Cs₄PtS (space group P4/mmm)
functional: r²SCAN
conventional cell volume (Z = 1): 269.6 Å³

Sm₂OS₂ (space group P2₁/c)
functional: r²SCAN
cell volume V: 412.6 Å³
number of formula units Z: 4

HfPdGeSi (space group Pmn2₁)
functional: GGA-PBEsol
cell volume: 135.8 Å³
number of formula units Z: 2

La₃In₃SnTe₇ (space group R3)
functional: r2SCAN+rVV10
conventional cell volume (hexagonal axes): 1499 Å³
number of atoms in the cell: 42